Simulation summary

At the PBEsol level, orthorhombic PtPd (space group Pmmn, no. 59) shows a conventional cell volume (Z = 2) of 59.02 Å³.

At the PBEsol level, Na2MnGeS4 (space group I-42m) shows a volume of the conventional unit cell of 315.4 Å³, a number of formula units Z of 2 and a volume per atom of 19.71 Å³.

According to r2SCAN, tetragonal TiPbSe (space group P4/nmm, no. 129) has a volume of the unit cell (Z = 2) of 131.8 Å³.

At the r2SCAN+D4 level, rhombohedral NH4GeBr3 (space group R3m, no. 160) shows a cell volume (hexagonal axes, 27 atoms) of 534.9 Å³ and a volume per atom of 19.81 Å³.

According to r2SCAN, Mn2Pt5Ga (space group Pbam) has a volume of the conventional unit cell of 237.6 Å³ and a number of atoms in the cell of 16.

According to r2SCAN, rhombohedral SrZrPI (space group R3m, no. 160) has a unit-cell volume (hexagonal axes) of 331.5 Å³ and a number of formula units Z of 3.

At the r2SCAN level, orthorhombic Pd2AgSi (space group Cmcm, no. 63) shows a unit cell volume (16 atoms) of 242.6 Å³.

At the GFN1-xTB (tight binding) level, tetragonal In2AsP (space group P-4m2, no. 115) shows a unit cell volume of 109.0 Å³, a number of formula units Z of 1 and a volume per atom of 27.26 Å³.

According to MACE-MPA-0 (machine-learned potential), tetragonal BaCaTiO4 (space group I4mm, no. 107) has a unit-cell volume of 201.0 Å³ and a number of formula units Z of 2.

According to PBEsol, tetragonal Ti2Fe2Rh2GaAl (space group P-4m2, no. 115) has a cell volume of 102.6 Å³, a number of formula units Z of 1 and a volume per atom of 12.82 Å³.

According to r2SCAN, tetragonal Fe3Ni (space group P4/mmm, no. 123) has a conventional cell volume (4 atoms) of 46.36 Å³.

At the PBE level, rock-salt DySe shows a unit cell volume (8 atoms) of 190.6 Å³.

At the PBEsol level, tetragonal LaIrSi3 (space group I4mm, no. 107) shows a unit cell volume of 177.7 Å³ and a number of formula units Z of 2.

According to PET-OMat-S (machine-learned potential), tetragonal BaCaSb (space group P4/nmm, no. 129) has a unit cell volume (Z = 2) of 227.9 Å³ and a volume per atom of 37.98 Å³.

At the rVV10 level, SnPb5Se8 (space group C2/m) shows a cell volume V (Z = 2) of 860.9 Å³.

At the r2SCAN+rVV10 level, orthorhombic Ti2BN (space group Cmcm, no. 63) shows a unit-cell volume (16 atoms) of 160.6 Å³.

According to HSE06, trigonal Cd5SnS4Se2 (space group P-3m1, no. 164) has a volume of the unit cell (12 atoms) of 262.2 Å³ and a volume per atom of 21.85 Å³.

At the PET-MAD-S 1.6+D3(BJ) (machine-learned potential) level, hexagonal KHgSb (space group P63/mmc, no. 194) shows a unit cell volume (Z = 2) of 198.2 Å³ and a volume per atom of 33.03 Å³.

At the PET-OMat-S (machine-learned potential) level, orthorhombic TiTa2RhAl8 (space group Pmm2, no. 25) shows a volume of the unit cell of 188.5 Å³, a number of formula units Z of 1 and a volume per atom of 15.71 Å³.

At the rev-vdW-DF2 level, ZnTc2O8 (space group P-3m1) shows a conventional cell volume of 176.2 Å³ and a number of atoms in the cell of 11.

At the LDA level, orthorhombic ordered BaZn0.5Cd0.5 (space group Imm2, no. 44) (remark: doubtful: it relaxed to a cell whose proportions differ from the given one's by over 8%) shows a unit cell volume of 238.6 Å³, a number of atoms in the cell of 8 and a volume per atom of 29.83 Å³.

At the r2SCAN level, W2RhAg (space group P4/mmm) shows a volume of the conventional unit cell (4 atoms) of 61.52 Å³.

According to r2SCAN+rVV10, orthorhombic CsCuSiTe3 (space group C2221, no. 20) has a volume of the unit cell (24 atoms) of 807.1 Å³.

At the HSE06+D3 level, SrIn2P2 (space group R-3m) shows a volume of the conventional unit cell (hexagonal axes) of 376.5 Å³ and a number of formula units Z of 3.